1. orthorhombic Co2NiCaO6 (space group Cmcm, no. 63): HSE06 largest principal value of the lattice thermal conductivity tensor at 300 K (HSE06, phonon BTE) 57.55 W/m·K
2. orthorhombic GaMg2AsN4 (space group Pmn21, no. 31), temperature: 300: HSE06 largest principal value of the lattice thermal conductivity tensor at 300 K (HSE06, phonon BTE) 68.60 W/m·K, average lattice thermal conductivity without isotope scattering at 300 K from the Boltzmann transport equation using HSE06 63.12 W/m·K, four-phonon scattering rate normalized to the total rate for heat-carrying phonons at 300 K (BTE at the HSE06 level) 2.1 %, phonon mean-free-path at a normalised accumulated thermal conductivity of 0.5 at 300 K (Peierls–Boltzmann equation, HSE06) 296.0 nm, κ_lat (a axis, 300 K, HSE06 BTE) 68.60 W/m·K, lattice thermal conductivity along the b axis at 300 K from the Boltzmann transport equation with HSE06 46.87 W/m·K